ordered PdGe₀.₅Si₀.₅ (Pmn2₁, #31)
functional: r2SCAN
average Bader charge of Pd: -0.49 e
average Bader charge of Ge: 0.33 e
average Bader charge of Si: 0.65 e

TcRe₃ (P6₃/mmc, #194)
functional: r2SCAN
average Bader charge of Re: -0.03 e
average Bader charge of Tc: 0.09 e

Sr₂PN₃ (Cmce, #64)
functional: r2SCAN
average Bader charge of Sr: 1.50 e
average Bader charge of P: 3.44 e
average Bader charge of N: -2.15 e

VTiO₄ (C2/m, #12)
functional: r2SCAN+U
average Bader charge of Ti: 2.40 e
average Bader charge of V: 2.21 e
average Bader charge of O: -1.15 e

WYSrBaO₆ (P2, #3)
functional: r2SCAN+U
average Bader charge of Ba: 1.57 e
average Bader charge of Sr: 1.64 e
average Bader charge of Y: 2.20 e
average Bader charge of W: 2.87 e
average Bader charge of O: -1.38 e

SiTe₂ (P2₁/c, #14)
functional: r2SCAN+rVV10
average Bader charge of Si: 0.88 e
average Bader charge of Te: -0.44 e

Y₄AsTe₂Se (P2/m, #10)
functional: r2SCAN+rVV10
average Bader charge of Y: 1.69 e
average Bader charge of As: -2.12 e
average Bader charge of Te: -1.46 e
average Bader charge of Se: -1.70 e

AlAuY (P6̄2m, #189)
functional: r2SCAN
average Bader charge of Y: 1.72 e
average Bader charge of Au: -2.69 e
average Bader charge of Al: 0.97 e

Ga₂RuTh (P2₁/m, #11)
functional: r2SCAN
average Bader charge of Th: 1.56 e
average Bader charge of Ru: -1.10 e
average Bader charge of Ga: -0.23 e

Al₃IrSc₂ (P6₃/mmc, #194)
functional: r2SCAN
average Bader charge of Sc: 1.49 e
average Bader charge of Ir: -4.60 e
average Bader charge of Al: 0.54 e

AlHf₈ (I4/mmm, #139)
functional: r2SCAN
average Bader charge of Hf: 0.14 e
average Bader charge of Al: -1.07 e

Be₄IrCr (F4̄3m, #216)
functional: r2SCAN
average Bader charge of Cr: 0.76 e
average Bader charge of Ir: -3.83 e
average Bader charge of Be: 1.45 e